First-principles data

r2SCAN, initial state alone predicts that holmium orthochromite (HoCrO3) (Pnma) (element: O) has an average oxygen 1s XPS binding energy (initial-state estimate) of 527.88 eV and a range of initial-state O 1s binding energies across sites of 0.04 eV.